First-principles data

Compound; Symmetry; System; Functional; r²SCAN-calculated harmonic lattice heat capacity C_v at 298 K [J/(mol K)]; experiment
triclinic Ag₃GeO₄; P1̄; element: Ag; r2SCAN, harmonic, at constant volume; 161.6; -
orthorhombic NbSi; Cmcm; -; r2SCAN, harmonic, at constant volume; 42.8; -
cubic tungsten(VI) oxide (WO3); I23; -; r2SCAN, harmonic, at constant volume; 72.4; WO3 (P21/c): heat capacity 73.8 J/(mol K) (298 K)
Al2SiTe; I-42d; -; r2SCAN, harmonic, at constant volume; 88.0; -
orthorhombic NaHgAsO₄; Cmcm; -; r2SCAN, harmonic, at constant volume; 136.5; -
K2MgGeTe4; I-42m; element: K; r2SCAN+rVV10, harmonic, at constant volume; 192.8; -
tetragonal platinum(II) sulfide (PtS); P4₂/m; -; r2SCAN, harmonic, at constant volume; 43.4; PtS (P42/mmc): heat capacity 10.37 cal/(mol K) (298 K)
hexagonal LaPt₆B₂; P6/mmm; -; r2SCAN, harmonic, at constant volume; 198.0; -
hexagonal Nb₃AlC₂; P6₃/mmc; element: Al; r2SCAN, harmonic, at constant volume; 115.8; -
trigonal Tl₃InSb₂Te₂Se₄; P3̄m1; -; r2SCAN, harmonic, at constant volume; 294; -
weberite-type calcium pyroantimonate (Ca2Sb2O7); -; -; r2SCAN+rVV10, harmonic, at constant volume; 207; -
LaNb2Ge2; I4/mmm; -; r2SCAN, harmonic, at constant volume; 117.5; -